compound & space group & system & method & remark & result \\
\hline
In7As4Sb3 & R3m & - & DFT-PBEsol & metallic, and in good metals electrons carry most of the heat; the lattice part leaves out scattering by electrons, so may be too high & lowest Γ-point phonon frequency excluding acoustic modes (imaginary reported as negative) 20.99 cm⁻¹; κl,avg (300 K) 7.553 W/m·K; lattice thermal conductivity perpendicular to the c axis at 300 K 8.149 W/m·K; mean κ_lat of the monoisotopic crystal at T = 300 K 7.572 W/m·K \\
La₂YTe₃ & Immm & - & r²SCAN+rVV10 & - & zz component of the La electric-field-gradient tensor in its principal axis system -2.01 ×10²¹ V/m²; EFG asymmetry parameter η at the La site 0.18; La quadrupolar coupling constant CQ (absolute value) 10.0 MHz; highest La NQR frequency 2.14 MHz; zz component of the Y electric-field-gradient tensor in its principal axis system 2.93 ×10²¹ V/m²; EFG asymmetry parameter η at the Y site 0.02 \\
(112̄)-oriented CaTiF₅ surface & C2/c & F-terminated, with F and F beneath, from the bulk band edges & DFT-HSE06 & - & surface electron affinity χ 2.77 eV \\
ZrVI₆ & P3̄1m & - & r²SCAN+U+rVV10 & - & splitting between the top valence band and the next same-spin band 0.00 eV \\
CdHgSb₂As₂ & Pm & - & WC & - & DOS near EF (about ±0.4 eV) 0.377 states/eV per atom \\
(011)-oriented ScVPt₂Sn₂ surface & Pmn2₁ & terminated by ScPt₀.₅ (out of ScPtSn), with Sn beneath, from the bulk band edges & DFT-HSE06 & - & surface ionization potential 3.13 eV \\
NbV₅Mo₂ & I4/mmm & - & DFT-r2SCAN & - & lightness in the CIE L*a*b* color space 81; CIELAB a* -1; b* 4; metric chroma C*ab 4 \\
CsRbCdPb & P21/m & - & DFT-r2SCAN & - & electron density-of-states effective mass 0.67 m_0; Nc at 300 K 1.4e+19 cm⁻³; E_CB2 − E_CB1 0.21 eV; hole eff. mass 2.0 m_0; hole DOS effective mass 5.1 m_0; valence band effective density of states Nv at 300 K 2.9e+20 cm⁻³ \\
2D heterostructure PdS₂/MoSeS & - & - & r²SCAN+rVV10 with HSE06 band edges & this method failed a lab check: barrier for holes & hole barrier from MoSeS into PdS₂ -0.057 eV \\
Ca₃Y₃Pt₄ & Amm2 & - & DFT-r2SCAN & - & interband contribution to ε2 at 3 eV 9.4; interband contribution to ε2 at 5 eV 6.5 \\
VAs2O7 & P21 & - & r²SCAN+U and HSE06 & - & maximum thickness-shear electromechanical coupling coefficient k² 3.6 %; largest thin-film piezoelectric coefficient e31,f 0.36 C/m2; maximum piezoelectric energy-harvesting figure of merit (FOM) 1.2 GPa \\
MgIn₈ & I4/mmm & - & PET-OMat-S (machine-learned potential) & - & elastic stiffness coefficient c44 11.68 GPa; Poisson's ratio (Voigt–Reuss–Hill average) 0.379; longitudinal wave velocity of the polycrystalline aggregate 2.750 km s⁻¹; polycrystalline transverse sound velocity 1.214 km s⁻¹; elastic Debye temperature θD 136.7 K \\
La₃Zn₄Sn₂ & C2/m & - & DFT-r2SCAN & - & avg. Im ε_inter for λ from 800 to 2500 nm 28 \\
CsRbSiTeSeS & C2/m & - & r²SCAN+rVV10 & - & zz component of the Cs electric-field-gradient tensor in its principal axis system 3.66 ×10²¹ V/m²; EFG asymmetry parameter η at the Cs site 0.65; Cs quadrupolar coupling constant CQ (absolute value) 0.304 MHz; highest Cs NQR frequency 0.062 MHz; zz component of the Rb electric-field-gradient tensor in its principal axis system 3.32 ×10²¹ V/m²; EFG asymmetry parameter η at the Rb site 0.84 \\
NbMoPd & P4/nmm & biaxial ε∥ = +1%, (001) plane & LAK & - & computed band gap 0.00 eV \\
Y₂Ru₃Al & P6₃/mmc & - & DFT-r2SCAN & - & reflectivity at 450 nm 58 %; reflectivity at 550 nm 58 %; reflectivity at 633 nm 58 %; reflectivity at 650 nm 59 % \\